Simulation summary

DFT-PBEsol predicts that Cd3HgSeS2Te (Cm) has a volume of the conventional unit cell of 445.7 Å³, a number of formula units Z of 2 and a volume per atom of 27.86 Å³.

DFT-r2SCAN predicts that YFe (I41/amd) has a volume of the conventional unit cell of 354.2 Å³ and a number of atoms in the cell of 16.

DFT-r2SCAN predicts that InAlNSb (R3m) has a volume of the conventional unit cell (hexagonal axes) of 259.2 Å³, a number of atoms in the cell of 12 and a volume per atom of 21.60 Å³.

vdW-DF3-opt2 predicts that NiRhSr2Si2 (P-4m2) has a volume of the conventional unit cell (Z = 1) of 137.2 Å³.

DFT-r2SCAN predicts that Ni5Pt2Fe2 (C2/m) has a volume of the conventional unit cell (18 atoms) of 218.7 Å³.

PET-MAD-S 1.6 (machine-learned potential) predicts that Al2B2P3As (P3m1) has a volume of the conventional unit cell (8 atoms) of 131.0 Å³.

DFT-r2SCAN predicts that Ti2N2S (Cmc2_1) has a volume of the conventional unit cell of 360.9 Å³, a number of formula units Z of 4 and a volume per atom of 18.04 Å³.

r²SCAN+SOC gives MgZnTe2 (Pmn21) a volume of the conventional unit cell of 249.2 Å³ and a number of formula units Z of 2.

DFT-HSE06 predicts that tetragonal YC2 (I4/mmm) has a volume of the conventional unit cell of 82.88 Å³ and a number of formula units Z of 2.

DFT-r2SCAN predicts that Y2Ca3C10 (C2/m) has a volume of the conventional unit cell of 446.1 Å³ and a number of atoms in the cell of 30.

DFT-r2SCAN predicts that Mg2ScSi2 (P2_1/c) has a volume of the conventional unit cell (40 atoms) of 784.8 Å³.

DFT-PBEsol predicts that Pb2HfZrO6 (P4/mmm) has a volume of the conventional unit cell of 140.4 Å³ and a number of formula units Z of 1.

DFT-r2SCAN predicts that W2O5 (tungsten(V) oxide) (Cmmm) has a volume of the conventional unit cell (14 atoms) of 184.7 Å³ and a volume per atom of 13.19 Å³.

DFT-PBEsol predicts that Ag2InKF4 (Pm) has a volume of the conventional unit cell of 130.2 Å³ and a number of formula units Z of 1.

r²SCAN+rVV10 predicts that VTeF (R-3m) has a volume of the conventional unit cell (hexagonal axes) of 337.5 Å³ and a number of formula units Z of 6.

PET-OMat-S (machine-learned potential) gives GaSc3N4 (I4/mmm) a volume of the conventional unit cell of 358.7 Å³, a number of formula units Z of 4 and a volume per atom of 11.21 Å³.

r²SCAN+rVV10 gives marcasite-type RuSb2 (Pnnm) a volume of the conventional unit cell of 127.6 Å³ and a number of formula units Z of 2.

DFT-r2SCAN predicts that Ga2AgSrGe (Imm2) has a volume of the conventional unit cell of 212.1 Å³, a number of atoms in the cell of 10 and a volume per atom of 21.21 Å³.

DFT-r2SCAN gives PbHgSn2Se4 (Cccm) a volume of the conventional unit cell of 860.5 Å³, a number of atoms in the cell of 32 and a volume per atom of 26.89 Å³.

r²SCAN+U gives LiFe5O8 (lithium pentaferrite) (Imma) a volume of the conventional unit cell of 585.2 Å³ and a number of formula units Z of 4.

DFT-r2SCAN predicts that ordered SrRh2Sn0.5Ge1.5 (P-4m2) has a volume of the conventional unit cell (10 atoms) of 194.8 Å³.

LAK gives Sn2Sr3Ba3O2 (R-3m) a volume of the conventional unit cell (hexagonal axes) of 931.2 Å³ and a number of formula units Z of 3.

r²SCAN+U predicts that FeMg3O4 (I4/mcm) has a volume of the conventional unit cell (32 atoms) of 306.2 Å³ and a volume per atom of 9.570 Å³.

MACE-MPA-0+D3(BJ) (machine-learned potential) gives YSc2AlN4 (R3m) a volume of the conventional unit cell (hexagonal axes, Z = 3) of 269.1 Å³ and a volume per atom of 11.21 Å³.